First-principles data

rVV10 predicts that BiPbAsI2 (P-6m2) has a unit-cell volume of 226.2 Å³, a number of formula units Z of 1 and a volume per atom of 45.24 Å³.
DFT-PBEsol gives Ni₂CuIn (P4/mmm, #123) a unit-cell volume (4 atoms) of 51.11 Å³.
CHGNet 0.3.0 (machine-learned potential) predicts that zircon-type scandium orthophosphate has a unit-cell volume of 259.0 Å³ and a number of formula units Z of 4.
r2SCAN+rVV10 gives SnCd3Se2Te2 (R3m) a unit-cell volume (hexagonal axes) of 623.2 Å³ and a number of atoms in the cell of 24.
DFT-PBE predicts that DyPd₂Si (Pnma, #62) has a unit-cell volume of 283.8 Å³ and a number of atoms in the cell of 16.
r2SCAN+rVV10 predicts that V₂Al₃ (P4/m, #83) has a unit-cell volume (10 atoms) of 141.9 Å³.
DFT-r2SCAN gives Hg₃Zn₂STe₄ (Cm, #8) a unit-cell volume of 609.7 Å³ and a number of formula units Z of 2.
PET-OMat-S (machine-learned potential) predicts that Hf₂NbCo₉ (R-3m, #166) has a unit-cell volume (hexagonal axes) of 458.5 Å³, a number of atoms in the cell of 36 and a volume per atom of 12.74 Å³.
DFT-HSE06 gives PuSi2 (P6/mmm) (remark: not the ground state) a unit-cell volume of 56.91 Å³ and a number of atoms in the cell of 3.
DFT-r2SCAN gives Y₄MgIrSi₂ (I4/mcm, #140) a unit-cell volume of 738.6 Å³ and a number of formula units Z of 4.
DFT-HSE06 predicts that SrCa₂PdAl₃Ge₂ (Amm2, #38) has a unit-cell volume of 384.0 Å³ and a number of atoms in the cell of 18.
PET-MAD-S 1.6 (machine-learned potential) gives SrMg₂InGe (I4mm, #107) a unit-cell volume (30 atoms) of 765.4 Å³.
HISS gives V2MoFe (Fm-3m) a unit-cell volume (16 atoms) of 202.5 Å³.
DFT-r2SCAN predicts that CsScO₂ (R-3m, #166) has a unit-cell volume (hexagonal axes, Z = 3) of 193.8 Å³.
PBE+D3(BJ) gives CuAlCl₂Br₂ (Cm, #8) a unit-cell volume of 278.7 Å³ and a number of formula units Z of 2.
DFT-PBE gives cadmium diphosphide (CdP₂) (Pa-3, #205) a unit-cell volume (12 atoms) of 260.8 Å³.
MACE-MPA-0 (machine-learned potential) predicts that LiBe₂SiGe (P4/nmm, #129) has a unit-cell volume (10 atoms) of 143.1 Å³ and a volume per atom of 14.31 Å³.
WC gives Cu2ZrP2 (P-3m1) a unit-cell volume of 76.04 Å³ and a number of atoms in the cell of 5.
DFT-r2SCAN gives CsAu3Sn4 (P-3m1) a unit-cell volume (8 atoms) of 228.6 Å³.
DFT-r2SCAN predicts that Hf₃C₂O (P-3m1, #164) has a unit-cell volume (Z = 1) of 74.10 Å³ and a volume per atom of 12.35 Å³.
BLYP gives hcp nickel a unit-cell volume (2 atoms) of 22.99 Å³.
DFT-PBE predicts that 2H-elemental silver has a unit-cell volume (2 atoms) of 35.78 Å³ and a volume per atom of 17.89 Å³.
r2SCAN+rVV10 predicts that Mn₁₂SiGe₃ (Pm-3m, #221) (remark: doubtful: the cells may be in different spin or electronic states, so their differences needn't come from the stated change) has a unit-cell volume of 201.1 Å³ and a number of formula units Z of 1.
DFT-r2SCAN gives Fe2PtPd3Rh2 (Pmmm) a unit-cell volume (Z = 1) of 113.4 Å³.
DFT-r2SCAN predicts that Ge3Si7 (Cm) has a unit-cell volume of 416.2 Å³ and a number of formula units Z of 2.
DFT-r2SCAN predicts that LaMg₆Cu₂ (P4/mmm, #123) has a unit-cell volume of 196.1 Å³ and a number of formula units Z of 1.
SCAN gives NiGe (Pm-3m) a unit-cell volume (Z = 1) of 24.86 Å³ and a volume per atom of 12.43 Å³.
r2SCAN+U predicts that Fe₄Ti₃O₁₂ (P1, #1) has a unit-cell volume of 219.1 Å³ and a number of atoms in the cell of 19.
DFT-r2SCAN gives LiAg₂RhF₆ (R-3, #148) a unit-cell volume (hexagonal axes, Z = 3) of 362.4 Å³.
r2SCAN+U gives YCuO₃ (Pnma, #62) a unit-cell volume (Z = 4) of 226.2 Å³.
DFT-r2SCAN predicts that MgZnNF (R-3m) has a unit-cell volume (hexagonal axes, 24 atoms) of 260.2 Å³.
r2SCAN+rVV10 gives copper zinc silicon sulfide (Cu₂ZnSiS₄) (Pmn2₁, #31) a unit-cell volume of 283.2 Å³ and a number of formula units Z of 2.